DFT results

Boltzmann equation in PET-OMAD, on a structure that the potential relaxed and DFT didn't predicts that Os2ZrSn (Fm-3m) (temperature: 300) has an orientationally averaged κph at T = 300 K from the BTE with MLIP force constants of 22.41 W/mK, a phonon thermal conductivity in the direction of highest conductivity at 300 K from Boltzmann transport calculations with an ML potential of 22.41 W/mK, a phonon thermal conductivity κph in the direction where it is lowest, from the Boltzmann equation with an ML potential at 300 K of 22.41 W/mK, a highest-to-lowest directional ratio of lattice thermal conductivity κl at 300 K obtained by solving the BTE with a machine learning potential (MLP) of 1.00, an isotropic average of κl at 300 K in the absence of isotopic disorder (MLFF-based Boltzmann transport calculation) of 24.16 W/mK and a mean relative phonon linewidth at 300 K (BTE, machine-learning potential) of 0.36 %.